First-principles data

Rb<sub>3</sub>Pu<sub>2</sub>ZrSe<sub>6</sub> [C2/m, monoclinic]
functional: r²SCAN+rVV10
formation energy relative to the convex hull: 12 meV/atom
cohesion energy: 4.41 eV/atom
DOS(E<sub>F</sub>): 0.49 per eV per atom
band-structure Sommerfeld coefficient γ<sub>band</sub>: 13.8 mJ/(mol K²)
volumetric mass density: 6.01 g/cm^3
formation energy per atom including spin-orbit coupling: -1.711 eV/atom

HfTi<sub>2</sub>Ni<sub>3</sub>PdAs<sub>4</sub> [Pm, monoclinic]
functional: DFT (r2SCAN)
formation energy relative to the convex hull: 24 meV/atom
cohesion energy: 4.88 eV/atom
DOS(E<sub>F</sub>): 0.15 per eV per atom
band-structure Sommerfeld coefficient γ<sub>band</sub>: 3.8 mJ/(mol K²)
volumetric mass density: 8.33 g/cm^3
formation energy per atom including spin-orbit coupling: -0.761 eV/atom

EuCu5 [P6/mmm]
functional: DFT (r2SCAN)
formation energy relative to the convex hull: 0.0 meV/atom
cohesion energy: 3.72 eV/atom
DOS(E<sub>F</sub>): 0.56 per eV per atom
band-structure Sommerfeld coefficient γ<sub>band</sub>: 7.86 mJ/(mol K²)
volumetric mass density: 8.58 g/cm^3

Hg<sub>2</sub>TiV<sub>2</sub>S<sub>6</sub> [C2/m, monoclinic]
functional: r²SCAN+rVV10
formation energy relative to the convex hull: 89 meV/atom
cohesion energy: 4.11 eV/atom
DOS(E<sub>F</sub>): 0.31 per eV per atom
band-structure Sommerfeld coefficient γ<sub>band</sub>: 8.1 mJ/(mol K²)
volumetric mass density: 5.09 g/cm^3
formation energy per atom including spin-orbit coupling: -0.941 eV/atom